Calculated properties

Ba5Nb2O9(O2) in C2/c, No. 15 by r2SCAN -> mean atomic volume 16.2 Å³ per atom
VS in Pnma, +1% biaxial strain in the (001) plane by PBEsol -> maximum distance from S to its first-shell neighbors 2.466 angstrom, out-of-plane strain ε⊥ for the (001) orientation -0.888 %
Li2CdSiS4 in Pmn21, No. 31 by r2SCAN -> energy separation ΔE to the next valence band 0.13 eV
Li2CaCeS4 in P2/m by r2SCAN -> ⟨V_Bader⟩(Li) 4.0 Å^3, ⟨V_Bader⟩(Ca) 12.9 Å^3, ⟨V_Bader⟩(Ce) 18.2 Å^3, ⟨V_Bader⟩(S) 32.3 Å^3
SrNi2TeO6 in R3, No. 146, T = 600 K by r2SCAN+U -> median MFP of heat-carrying phonons 27 nm, thermal-conductivity-weighted median phonon group velocity 3.2 km s⁻¹, median lifetime of heat-carrying phonons 6.1 ps
Ca4Mg3FeSi8O24 in P1, No. 1 by r2SCAN+U -> C24 -14.9 GPa, C25 -1.8 GPa, C26 8.9 GPa, C34 -9.9 GPa, C35 -10.5 GPa, C36 3.2 GPa
Ga2TeS4 in I4/m, No. 87, holes in the valence band by HSE06 + SOC -> S at carrier concentration 1e+18 cm⁻³ and T = 300 K 551 μV/K, S at carrier concentration 1e+19 cm⁻³ and T = 300 K 354 μV/K, S at carrier concentration 1e+20 cm⁻³ and T = 300 K 170 μV/K, S at carrier concentration 1e+21 cm⁻³ and T = 300 K 60 μV/K
YbP in Fm-3m by rev-vdW-DF2 -> E_form -1.26 eV per atom
breyite (CaSiO3), holes in the valence band by HSE06 + SOC -> highest power factor normalised by the relaxation time at room temperature 15 ×10¹⁰ W/(m K² s), highest power factor normalised by the relaxation time at 600 K 15 ×10¹⁰ W/(m K² s), highest power factor normalised by the relaxation time at 900 K 14 ×10¹⁰ W/(m K² s)
Ce2CoNiN in P4/mmm, No. 123 by MACE-MPA-0 (machine-learned potential) -> E_form -0.59 eV per atom
NH4K5Zn4Sn5S17 in I-4m2, No. 119 by r2SCAN+rVV10 -> distance to the convex hull 17 meV atom⁻¹, cohesive energy (E_coh) 3.48 eV per atom, ρ_calc 3.01 g/cc, formation enthalpy with spin-orbit coupling -0.838 eV per atom
V2N in P42/mnm by r2SCAN -> D(E) averaged from about 0.2 eV below to about 0.2 eV above EF 0.863 states/eV per atom
La5MnPb3 in Pbcm, No. 57 by r2SCAN -> saturation magnetisation μ_0M_s 0.082 T, Fermi-level spin polarization -80 %
Y2Mg7 in Cmcm, No. 63 by r2SCAN -> yttrium electric field gradient (Vzz) -2.02 ×10²¹ V/m², ηQ(Y) 0.43
AsP2O7 in P1, No. 1 by HSE06 -> calculated E_gap 4.20 eV
A15 Nb3Pt in Pm-3n, No. 223, Ni dopant on a Pt site (Ni_Pt), 25% Ni substitution by LDA (remark: doubtful: the average over energy may be far from the value at the Fermi level itself, and can even change the other way) -> D(E) averaged from about 0.4 eV below to about 0.4 eV above EF 1.088 states/eV per atom